DFT results

Q: What does r2SCAN give for Na₂Ni₂TiS₄ (C2/m)?
A: The nickel 3d occupation number per atom is 8.7, the Ni 3d-band center vs. E_F (occupied states) is -2.11 eV, the titanium 3d occupation number per atom is 2.7, the Ti 3d-band center vs. E_F (occupied states) is -3.14 eV, the sulfur 3p occupation number per atom is 4.9 and the S 3p-band center vs. E_F (occupied states) is -4.16 eV.